Calculated properties

| Formula | Symmetry | Functional | Result |
|---|---|---|---|
| TaW2MoS8 | Pmm2 | GFN1-xTB (tight binding) | cell volume (12 atoms) 203.7 Å³ |
| MgZnSe$_{2}$ | R3m | r2SCAN meta-GGA | cell volume (hexagonal axes) 587.2 Å³; number of formula units Z 6 |